Formula & Symmetry & Method & Result \\
\hline
monoclinic MgCuW2O8 & P2 & PBEsol & enthalpy of formation -2.07 eV/atom \\
Ho3O4Cl & C2/m & r²SCAN+D4 & density ρ 8.04 g/cm3 \\
tetragonal LaYMgO4 & P4/nmm & r2SCAN & density ρ 5.71 g/cm3; formation energy ΔEcp relative to the most competing phases 102 meV/atom; energy of cohesion 6.46 eV/atom \\
trigonal Ba2(BO3)Br & P-3m1 & HSE06 & calculated smallest direct band-gap energy Eg,dir 4.89 eV \\